Formula & Symmetry & Functional & Result \\
\hline
GaInO3 & Pnma & r2SCAN & unit-cell volume (20 atoms) 210.2 Å³ \\
PtGe2 & Fm-3m & TM & conventional cell volume (12 atoms) 213.4 Å³; volume per atom 17.78 Å³ \\
TaCoSi & F-43m & PBEsol & unit cell volume 173.2 Å³; number of formula units Z 4; volume per atom 14.43 Å³ \\
ScZr3C2NHF & R3m & r2SCAN & unit cell volume (hexagonal axes) 326.4 Å³; number of atoms in the cell 27 \\
CrCsF6 & R-3m & r2SCAN+U & conventional cell volume (hexagonal axes) 420.0 Å³; number of atoms in the cell 24; volume per atom 17.50 Å³ \\
WTiS2Te2 & P-6m2 & optB88-vdW & unit cell volume (Z = 1) 134.4 Å³ \\
ilmenite-type ZnGeO3 & R-3 & HSE06 & unit cell volume (hexagonal axes, 30 atoms) 296.5 Å³ \\
ZrICl & P3m1 & PBE+D3 & unit cell volume (3 atoms) 76.05 Å³ \\
BiAu2Cs4P & Amm2 & TM & cell volume V (Z = 2) 603.6 Å³ \\
Tl2La3 & Immm & HSE06 & unit cell volume (Z = 2) 334.9 Å³ \\
AlCuLa2O5 & P-6m2 & PBE & unit cell volume 142.5 Å³; number of formula units Z 1 \\
CuZrMg2 & Cmcm & r2SCAN & unit cell volume 305.2 Å³; number of formula units Z 4; volume per atom 19.08 Å³ \\
AgSrAs & P-6m2 & PET-OMat-S (machine-learned potential) & unit cell volume (3 atoms) 77.61 Å³; volume per atom 25.87 Å³ \\
HgMgO2 & C2 & MACE-MPA-0 (machine-learned potential) & cell volume V (8 atoms) 120.1 Å³ \\
Nb3C2 & P63/mmc & PET-MAD-S 1.6 (machine-learned potential) & volume of the conventional unit cell (Z = 2) 134.8 Å³ \\
WAlS3O & P-1 & r2SCAN & conventional cell volume 214.5 Å³; number of atoms in the cell 12 \\